Computed values

When skutterudite RhSb<sub>3</sub> is calculated with PET-OMat-S+D3(BJ) (machine-learned potential), the conventional cell volume (32 atoms) is 794.5 Å³.

We ran GGA-PBEsol on TlMgGaCl6 (space group P312) and found that its conventional cell volume is 243.1 Å³ and its number of atoms in the cell is 9.

We ran GAM on Ni7Pt2 (space group P-31m) and found that its cell volume is 111.0 Å³, its number of atoms in the cell is 9 and its volume per atom is 12.34 Å³.

We ran r2SCAN meta-GGA on KNaAu (space group Fmmm, #69) and found that its cell volume V is 720.7 Å³, its number of atoms in the cell is 24 and its volume per atom is 30.03 Å³.

We ran DFT-LDA on MgGeSe<sub>3</sub> (space group R-3, #148) and found that its conventional cell volume (hexagonal axes) is 657.8 Å³ and its number of formula units Z is 6.

We ran r2SCAN meta-GGA on La<sub>2</sub>YIr<sub>2</sub> (space group P4/mbm, #127) and found that its cell volume V is 251.6 Å³ and its number of formula units Z is 2.

When W2Mo2CrC5 (space group Cm) is calculated with r2SCAN meta-GGA, the unit cell volume is 401.6 Å³ and the number of formula units Z is 4.

When Zn<sub>2</sub>Hg<sub>2</sub>SeTe<sub>3</sub> (space group Cm, #8) is calculated with GGA-PBE, the cell volume (16 atoms) is 505.3 Å³.

We ran r²SCAN+SOC on delafossite CuInO2 (space group R-3m) and found that its unit-cell volume (hexagonal axes) is 164.0 Å³ and its number of formula units Z is 3.

We ran GGA-PBEsol on TaSbS<sub>5</sub> (space group Cmcm, #63) and found that its unit cell volume is 958.3 Å³ and its number of atoms in the cell is 28.

When Mn3WO6 (space group R3) is calculated with r²SCAN+U+rVV10, the unit-cell volume (hexagonal axes) is 341.7 Å³ and the number of formula units Z is 3.

When RuN<sub>2</sub> (space group Pnnm, #58) is calculated with HSE06 hybrid DFT, the unit-cell volume (6 atoms) is 52.82 Å³ and the volume per atom is 8.804 Å³.

When Pd3Ru2PtSi3 (space group Amm2) is calculated with GGA-PBEsol, the cell volume V is 251.6 Å³ and the number of formula units Z is 2.

When NiAs-type CrTe (space group P6<sub>3</sub>/mmc, #194) is calculated with GGA-PBEsol, the unit cell volume is 83.77 Å³ and the number of formula units Z is 2.

When Au2Si3Bi (space group P1) is calculated with r2SCAN meta-GGA, the unit-cell volume (Z = 13) is 1710 Å³.

We ran AM05 on PbGeAs2O8 (space group C2/m) and found that its cell volume V is 322.8 Å³, its number of atoms in the cell is 24 and its volume per atom is 13.45 Å³.